First-principles data

With r2SCAN meta-GGA, we obtain for Sc2GaAl2 [P4/mbm] a theoretical electronic band gap of 0.00 eV.

With HSE06 hybrid DFT, we obtain for Al5AsSb4 [R3m] ([0001]–[11-20] shear strain: +1.5%) a theoretical electronic band gap of 1.10 eV.

With TPSS, we obtain for NbMo2 [Cmcm] a theoretical electronic band gap of 0.00 eV.

With HSE06 hybrid DFT, we obtain for NiFeS2 [P-4m2] (remark: doubtful) a theoretical electronic band gap of 1.06 eV.

Calculations on BaAl4Se7 [Pc] with r2SCAN meta-GGA yield a theoretical electronic band gap of 2.98 eV.

With OFR2, we obtain for Ti2HfC [P6_3/mmc] (with the lattice vectors of Ti2AlC) a theoretical electronic band gap of 0.00 eV.

With SOGGA, we obtain for Ta4Pt4Si3Ge [Cm] a theoretical electronic band gap of 0.00 eV.

With HSE06 hybrid DFT, we obtain for Ti2Fe2RhCuAl2 [P-4m2] a theoretical electronic band gap of 0.00 eV.

With HISS+SOC, we obtain for Si4GeSn3 [Amm2] a theoretical electronic band gap of 0.37 eV.

With HSE06 hybrid DFT, we obtain for Rb4MgU3O12 [Im-3m] a theoretical electronic band gap of 3.97 eV.

With MS0, we obtain for AgCu2AuSn2 [I4mm] ([110]–[001] shear strain: +5.4%) a theoretical electronic band gap of 0.00 eV.

With HISS, we obtain for Sm2Mn3Sb4S12 [C2/m] (on the r2SCAN structure) (remark: 4f levels left out) a theoretical electronic band gap of 1.98 eV. Experimentally, it has an optical gap of 1.5 eV.

With HSE06 hybrid DFT, we obtain for Tl3Ge3S2 [P-3m1] a theoretical electronic band gap of 0.42 eV.

Calculations on Cu3Zn(P2O7)2 [P21/c] with HSE06 hybrid DFT yield a theoretical electronic band gap of 3.93 eV.

With r2SCAN meta-GGA, we obtain for Mo5Ge3 [I4/mcm] (+1.5% [001] uniaxial strain, lateral dimensions fixed) a theoretical electronic band gap of 0.00 eV. Experimentally, unstrained Mo5Ge3 (I4/mcm) has a band gap of 0 eV (metallic, no gap).

Calculations on BeCdGeO4 [I-4] with SCAN0 yield a theoretical electronic band gap of 5.40 eV.

Calculations on CuGeAsS [R3m] with r2SCAN meta-GGA yield a theoretical electronic band gap of 0.00 eV.

Calculations on Cd8SeS3Te4 [Pm] with HSE12s yield a theoretical electronic band gap of 0.91 eV.

Calculations on Cs2AgAuTe2 [P-6m2] with HSE06 hybrid DFT yield a theoretical electronic band gap of 0.24 eV.

With OFR2, we obtain for GaAlNAs [P3m1] a theoretical electronic band gap of 0.00 eV.

With HSE06 hybrid DFT, we obtain for Ca4MgS5 [Immm] a theoretical electronic band gap of 3.53 eV.

With HSE06 hybrid DFT, we obtain for Y2OI3 [C2/m] a theoretical electronic band gap of 0.90 eV.

Calculations on AmBr2 [Pnma] with HSE06 hybrid DFT yield a theoretical electronic band gap of 2.27 eV.

With HSE06 hybrid DFT, we obtain for Cu2CdHfS4 [P-42m] a theoretical electronic band gap of 2.65 eV.

With r2SCAN meta-GGA, we obtain for the (100) surface plane of KNa4I5 [Immm] (slab thickness = 6.9 Å) a theoretical electronic band gap of 3.62 eV.

Calculations on Cs3Na2InI6 [C2/m] with r²SCAN+rVV10 yield a theoretical electronic band gap of 3.05 eV.

With r²SCAN+U, we obtain for LiMn10O20 [C2/c] a theoretical electronic band gap of 0.97 eV.

Calculations on Ta2V2GaGe [C2/m] with PBEsol+SOC yield a theoretical electronic band gap of 0.00 eV.

With HSE06 hybrid DFT, we obtain for Pb2HgSn3Se6 [C2/m] (-3% [010] uniaxial strain, lateral dimensions fixed) a theoretical electronic band gap of 0.37 eV.

Calculations on Cu2CaGeSe4 [I-42m] with r²SCAN+D3(BJ) yield a theoretical electronic band gap of 0.97 eV.

Calculations on MnCu7Zn4 [P-1] with r2SCAN meta-GGA yield a theoretical electronic band gap of 0.00 eV.

Calculations on La2MgRh5B2 [P4/mbm] with r2SCAN meta-GGA yield a theoretical electronic band gap of 0.00 eV.